Simulation summary

When HfSn2N4 (space group P21/m) is calculated with PET-OMat-S (machine-learned potential), the volume of the unit cell is 234.8 Å³, the number of formula units Z is 2 and the volume per atom is 16.77 Å³.